Computed values

1. amorphous Ga2O3–HfO2 (88.7 mol% Ga2O3, 11.3 mol% HfO2): r2SCAN+rVV10 (remark: a learned potential made the glass) Cahill-Pohl minimum thermal conductivity at room temperature 1.0 W/m·K, high-temperature limit of the Cahill-Pohl minimum thermal conductivity 1.2 W/m·K, longitudinal speed of sound 5.50 km/s, shear sound velocity 2.85 km/s
2. cubic PbS (100) on cubic Sc2O3 (100): r2SCAN+rVV10 W_sep 1.18 J m⁻², closest atomic contact across the interface 2.21 Å, interface dipole potential 1.35 eV
3. BaAg2 (I41/amd): r²SCAN ρλ along the worst axis 31.5 ×10⁻¹⁶ Ω m²
4. K3NaTe4 (Immm): r2SCAN+rVV10 convex hull distance ΔE_hull 88 meV per atom, E_coh 2.64 eV/atom, volumetric mass density 3.36 g/cc, formation energy E_f calculated with spin–orbit coupling (SOC) -0.897 eV/atom
5. Na2GaBO4 (P-1): r²SCAN formation energy -2.19 eV/atom
6. TaVO4 (C2/m), 600 K: r2SCAN+U κ_lat 6.8 W/m·K, isotopically pure lattice thermal conductivity 6.8 W/m·K, phonon thermal conductivity for a grain size of 100 nm 4.8 W/m·K, lattice contribution to the thermal diffusivity 2.3 mm²/s, C_V 2.97 MJ/(m³ K), anharmonic linewidth/frequency (heat-capacity-weighted, %) 3.2
7. RhPtCuAl (F-43m): r²SCAN D(E_F) with spin-orbit interaction 0.36 per eV per atom, E_coh (SOC) 5.16 eV/atom
8. MnGaO3 (P6_3/mmc): LDA DOS within ~0.2 eV of E_F 0.255 states/eV per atom, near-E_F spin polarization 99.98 %, maximum local spin moment 3.722 μB
9. GdPS (Pnma): r²SCAN shear modulus of elasticity 53.7 GPa, E 132 GPa, Poisson ratio 0.23, volumetric mass density 5.93 g/cc, bulk modulus of elasticity 82.5 GPa, universal anisotropic index 0.36 [expt.: density = 6.03 g/cm³ (single crystal, X-ray density, X-ray diffraction)]
10. Hf2ZrZnN (Cmcm): r²SCAN imaginary part of the dielectric constant due to interband transitions at 3 eV 11, imaginary part of the dielectric constant due to interband transitions at 5 eV 7.4
11. amorphous C63H22Si9N6 (density 2.760 g/cm³): r2SCAN+rVV10 (remark: a learned potential made the glass; the glass is under strong stress) Cahill-Pohl minimum thermal conductivity at room temperature 1.9 W/m·K, high-temperature limit of the Cahill-Pohl minimum thermal conductivity 4.2 W/m·K, longitudinal speed of sound 12.5 km/s, shear sound velocity 7.14 km/s
12. HgPdSe2 (C2/m): r2SCAN+rVV10 formation energy -0.31 eV/atom